Computed values

compound & symmetry & method & phonon free energy at 50 K [meV atom⁻¹] & phonon free energy at 100 K [meV atom⁻¹] & phonon free energy at 200 K [meV atom⁻¹] & phonon free energy at 298 K [meV atom⁻¹] & phonon free energy at 600 K [meV atom⁻¹] & phonon free energy at 1000 K [meV atom⁻¹] \\
\hline
RhAs2 & P21/c & r2SCAN meta-GGA & 37 & 35 & 21 & -3 & -120 & -334 \\